With r²SCAN+rVV10, we obtain for BaAg<sub>2</sub>BiAs (P4/nmm, no. 129) an optical reflectivity R at 450 nm of 45 %, an optical reflectivity R at 550 nm of 39 %, an optical reflectivity R at 633 nm of 35 % and an optical reflectivity R at 650 nm of 34 %.
With r²SCAN, we obtain for Y<sub>3</sub>Ag<sub>3</sub>Zn<sub>2</sub> (P-62m, no. 189) an optical reflectivity R at 450 nm of 61 %, an optical reflectivity R at 550 nm of 57 %, an optical reflectivity R at 633 nm of 50 % and an optical reflectivity R at 650 nm of 50 %.
Calculations on MgTi2V (P4/mmm) with r²SCAN yield an optical reflectivity R at 450 nm of 54 %, an optical reflectivity R at 550 nm of 52 %, an optical reflectivity R at 633 nm of 50 % and an optical reflectivity R at 650 nm of 50 %.
Calculations on CaNiCuAs2 (I-4m2) with r²SCAN yield an optical reflectivity R at 450 nm of 39 %, an optical reflectivity R at 550 nm of 45 %, an optical reflectivity R at 633 nm of 50 % and an optical reflectivity R at 650 nm of 50 %.
With r²SCAN, we obtain for Co<sub>2</sub>Ni (Immm, no. 71) an optical reflectivity R at 450 nm of 64 %, an optical reflectivity R at 550 nm of 60 %, an optical reflectivity R at 633 nm of 65 % and an optical reflectivity R at 650 nm of 66 %.
With r²SCAN, we obtain for Ti<sub>3</sub>Pd<sub>4</sub>Zn<sub>2</sub> (C2/m, no. 12) an optical reflectivity R at 450 nm of 49 %, an optical reflectivity R at 550 nm of 52 %, an optical reflectivity R at 633 nm of 54 % and an optical reflectivity R at 650 nm of 54 %.
Calculations on CoRh<sub>3</sub> (P-6m2, no. 187) with r²SCAN yield an optical reflectivity R at 450 nm of 73 %, an optical reflectivity R at 550 nm of 74 %, an optical reflectivity R at 633 nm of 76 % and an optical reflectivity R at 650 nm of 75 %.
Calculations on MgRhSn (F-43m, no. 216) with r²SCAN yield an optical reflectivity R at 450 nm of 51 %, an optical reflectivity R at 550 nm of 58 %, an optical reflectivity R at 633 nm of 63 % and an optical reflectivity R at 650 nm of 65 %.